DFT results

## triclinic Mn-Ga compound MnGa2 [P-1], double counting: fixed, bands: r2scan, kelvin: 600
r2SCAN+DMFT at 600 K with a fixed double counting results
magnetic-ion share of the DMFT DOS at the gap edge where that share is smaller (0 if gapless or if a wide band sets the gap): 0.00 %
DMFT lasting moment m averaged over the Mn sites: 2.43 μB

## Sr2AgAs [Fm-3m]
r2SCAN+rVV10 results
bulk modulus B: 43 GPa

## trigonal Zr-Pd-Al compound Zr2PdAl6 [P-3m1]
r²SCAN results
shear modulus: 57.4 GPa
Young's modulus: 148 GPa
Poisson's ratio ν: 0.29
density ρ: 4.86 g cm⁻³
K: 118 GPa
universal anisotropy index (5G_V/GR + KV/KR − 6): 0.28

## tetragonal tungsten ruthenium cobalt silicide WRu3CoSi5 [P4mm]
PET-OMat-S (machine-learned potential) results
bulk modulus B: 229 GPa